Simulation summary

r²SCAN predicts that MgZnS2 (space group Pmc21) has a unit cell volume of 169.0 Å³ and a number of formula units Z of 2.

MACE-MPA-0 (machine-learned potential) predicts that Ge<sub>4</sub>SnSiN<sub>8</sub> (space group Pm) has a unit cell volume of 182.4 Å³ and a number of formula units Z of 1.